According to r2SCAN+U, VCe2RaO5 in Immm, orthorhombic has a splitting between the top valence band and the next same-spin band of 0.02 eV.
At the r2SCAN+U level, maricite NiNaPO4 shows a splitting between the top valence band and the next same-spin band of 0.00 eV.
At the r2SCAN+rVV10 level, EuAt2 in P-3m1, trigonal shows a splitting between the top valence band and the next same-spin band of 0.00 eV.
At the r2SCAN meta-GGA level, CuPtTaO6 in P42nm shows a splitting between the top valence band and the next same-spin band of 0.00 eV.
At the r2SCAN+U+rVV10 level, CoAs4F18 in P21/c, monoclinic shows a splitting between the top valence band and the next same-spin band of 0.00 eV and an energy offset to the valence-band maximum of the other spin channel of 0.45 eV.
At the r2SCAN+U level, MoGa2InO6 in C2/c, monoclinic shows a splitting between the top valence band and the next same-spin band of 0.55 eV.
According to r2SCAN+U, La3Fe2Cr2CmO12 in Pmm2, orthorhombic has a splitting between the top valence band and the next same-spin band of 0.01 eV.
At the r2SCAN meta-GGA level, K2IrH6 in Fm-3m shows a splitting between the top valence band and the next same-spin band of 0.00 eV and an energy offset to the valence-band maximum of the other spin channel of 0.09 eV.
According to r2SCAN+rVV10, Sn2PuNaBr8 in P-1, triclinic has a splitting between the top valence band and the next same-spin band of 0.08 eV and an energy offset to the valence-band maximum of the other spin channel of 0.49 eV.
At the r2SCAN meta-GGA level, PuSc2Ag2S6 in C2/m, monoclinic shows a splitting between the top valence band and the next same-spin band of 0.03 eV.
According to r2SCAN meta-GGA, CoLiN in Pnma, orthorhombic has a splitting between the top valence band and the next same-spin band of 0.06 eV.
According to r2SCAN+rVV10, C14H22CoN4O12 in P-1, triclinic has a splitting between the top valence band and the next same-spin band of 0.11 eV and an energy offset to the valence-band maximum of the other spin channel of 0.42 eV.